Computed values

a film of cubic V(100) on trigonal Te(10-10) was studied in r2SCAN+rVV10 (remark: this method failed a lab check: work of separation), where its ideal work of separation equals 3.06 J/m².
Within r2SCAN+rVV10, Mg(0001)/zinc blende-structured BN(110) (remark: this method failed its lab check) is found to have an ideal work of separation of 0.76 J/m², an adhesion energy W_ad (capped at twice the metal's surface energy) of 0.76 J/m² and a contact angle of 81 degrees.
Within r2SCAN+rVV10, a film of tetragonal HgCdTe2(001) [zincblende (100)] on tetragonal CdZnTe2(100) [zincblende (110)] is found to have an ideal work of separation of 0.22 J/m², a smallest cross-interface atomic separation of 2.85 Å and an interfacial dipole of -0.15 eV.
Within r2SCAN+rVV10, a film of monoclinic HfTe3(001) on cubic Nb3Te(100) is found to have an ideal work of separation of 2.05 J/m², a smallest cross-interface atomic separation of 2.70 Å and a Φ(HfTe3) − Φ(Nb3Te) of 1.17 eV.
Within r2SCAN+rVV10, Ag(111)/Bi2O3(010) (remark: this method failed a lab check: a work of adhesion's change between two substrates) is found to have an ideal work of separation of 0.55 J/m², an adhesion energy W_ad (capped at twice the metal's surface energy) of 0.55 J/m² and a contact angle of 124 degrees.
Tl(0001)/Mo2C(111) was studied in r2SCAN+rVV10, where its ideal work of separation equals 1.96 J/m², its adhesion energy W_ad (capped at twice the metal's surface energy) equals 0.94 J/m², its contact angle equals 0 degrees and its interfacial distance equals 1.66 Å.
a film of tetragonal MgF2(100) on SnSe(010) (Cmcm) was studied in r2SCAN+rVV10, where its ideal work of separation equals 0.25 J/m², its smallest cross-interface atomic separation equals 3.07 Å and its interfacial dipole equals 0.12 eV.
Within r2SCAN+rVV10, a film of tetragonal CuGaS2(110) on cubic ZnTe(110) is found to have an ideal work of separation of 0.325 J/m², a smallest cross-interface atomic separation of 2.39 Å and an interfacial dipole of 0.503 eV.
Within r2SCAN+rVV10, Pnma SnS(100) on Cmcm BaCu4S3(011) is found to have an ideal work of separation of 0.544 J/m², a smallest cross-interface atomic separation of 2.29 Å and an interfacial dipole of -0.275 eV.
Within r2SCAN+rVV10, a film of tetragonal RbN3(001) on cubic Ge(100) is found to have an ideal work of separation of 0.596 J/m², a smallest cross-interface atomic separation of 2.06 Å and an interfacial dipole of -0.770 eV.
R-3m NaYS2(0001) on F-43m GaAs(111)A, fit 3 was studied in r2SCAN+rVV10, where its ideal work of separation equals 0.693 J/m², its smallest cross-interface atomic separation equals 2.68 Å and its interfacial dipole equals -2.71 eV.
a film of tetragonal ZnSiAs2(100) on orthorhombic InPO4(011) was studied in r2SCAN+rVV10, where its ideal work of separation equals 1.19 J/m², its smallest cross-interface atomic separation equals 2.08 Å and its interfacial dipole equals -0.786 eV.
Within r2SCAN+rVV10, Pm-3m SmRh(110) on F-43m BeS(110) (remark: this method failed a lab check: work of separation) is found to have an ideal work of separation of 1.62 J/m².
a film of orthorhombic Ta3N5(023) on tetragonal Bi2O2Se(101) was studied in r2SCAN+rVV10, where its ideal work of separation equals 1.15 J/m², its smallest cross-interface atomic separation equals 1.93 Å and its interfacial dipole equals 1.46 eV.
Within r2SCAN+rVV10, a film of tetragonal Na2HgO2(001) on orthorhombic MgGeN2(010) is found to have an ideal work of separation of 0.57 J/m², a smallest cross-interface atomic separation of 2.06 Å and an interfacial dipole of -1.85 eV.
Within r2SCAN+rVV10, a film of monoclinic AsS2(100) on orthorhombic Ta3N5(001) is found to have an ideal work of separation of 1.17 J/m², a smallest cross-interface atomic separation of 1.86 Å and an interfacial dipole of 0.453 eV.
a film of W(110) (Im-3m) on cubic CdTe(110) was studied in r2SCAN+rVV10 (remark: this method failed a lab check: work of separation), where its ideal work of separation equals 1.89 J/m².
R-3m RbHoSe2(0001) on P4/nmm Ba2OTe(001) was studied in r2SCAN+rVV10, where its ideal work of separation equals 0.18 J/m², its smallest cross-interface atomic separation equals 3.66 Å and its interfacial dipole equals -0.59 eV.
Fm-3m Ag(110) on Pnma SrGd2O4(001) was studied in r2SCAN+rVV10 (remark: this method failed a lab check: work of separation), where its ideal work of separation equals 0.992 J/m².
Within r2SCAN+rVV10, Mo(110)/HfSiO4(101) (remark: this method failed a lab check: a work of adhesion's change between two substrates) is found to have an ideal work of separation of 1.73 J/m², an adhesion energy W_ad (capped at twice the metal's surface energy) of 1.73 J/m² and a contact angle of 119 degrees.
a film of cubic Nb(110) on orthorhombic CaSnO3(001) was studied in r2SCAN+rVV10 (remark: this method failed a lab check: work of separation), where its ideal work of separation equals 3.86 J/m².
a film of cubic RuAl(110) on cubic LaNi2(110) was studied in r2SCAN+rVV10, where its ideal work of separation equals 3.66 J/m², its smallest cross-interface atomic separation equals 2.35 Å and its Φ(RuAl) − Φ(LaNi2) equals 2.10 eV.
a film of orthorhombic Ta3S2(010) on cubic Cu(110) was studied in r2SCAN+rVV10, where its ideal work of separation equals 1.08 J/m², its smallest cross-interface atomic separation equals 2.13 Å and its Φ(Ta3S2) − Φ(Cu) equals 0.397 eV.
Within r2SCAN+rVV10, a film of cubic CeO2(110) on orthorhombic GeSe(001) is found to have an ideal work of separation of 0.701 J/m², a smallest cross-interface atomic separation of 1.74 Å and an interfacial dipole of -0.172 eV.